{"compound": "amorphous Nb2Zr2O9 on 4H-SiC", "method": "r²SCAN with hybrid band edges", "remark": "a learned potential made the glass", "valence band offset (barrier for holes) [eV]": 2.33}